{"compound": "La7Ag3 intermetallic", "space_group": "P63mc", "method": "r2SCAN meta-GGA", "E_hull [meV atom⁻¹]": 6, "energy of cohesion [eV/atom]": 3.77, "DOS at EF [per eV per atom]": 0.79, "bare linear specific-heat coefficient γb [mJ/(mol K²)]": 18.6, "theoretical density [g/cm^3]": 6.54}
{"compound": "mercury uranium chloride (Hg2UCl5)", "space_group": "I4/mmm", "method": "r²SCAN+rVV10", "E_hull [meV atom⁻¹]": 88, "energy of cohesion [eV/atom]": 3.23, "DOS at EF [per eV per atom]": 0.19, "bare linear specific-heat coefficient γb [mJ/(mol K²)]": 3.60, "theoretical density [g/cm^3]": 5.44, "ΔHf (incl. SOC) [eV/atom]": -1.474}